Simulation summary

Crystal; Space group; Method; Remark; c44 [GPa]
CuCd2AlS4; I-4; rev-vdW-DF2; doubtful: the result may have an error that comes from the set-up or the analysis; -19.27